Calculated properties

| crystal | space group | functional | interlayer sliding barrier [meV/Å²] | sliding barrier ΔE_slide (larger value if there are two inequivalent gaps) [meV/Å²] |
|---|---|---|---|---|
| HfTa2Te6 | C2/m | r2SCAN+D4 | 2.53 | 2.53 |